When AlLaNi [#187] is calculated with DFT-r2SCAN, the cell volume (3 atoms) is 66.08 Å³ and the volume per atom is 22.03 Å³.

We ran DFT-HSE06 on PdTiZr [#129] and found that its unit cell volume (Z = 2) is 107.4 Å³.

We ran DFT-r2SCAN on GeIr3RuSi3 [#146] and found that its unit cell volume (hexagonal axes, 24 atoms) is 323.8 Å³ and its volume per atom is 13.49 Å³.

When Hf3Zr2WN6 [P3m1] is calculated with DFT-PBEsol, the unit cell volume is 135.1 Å³ and the number of formula units Z is 1.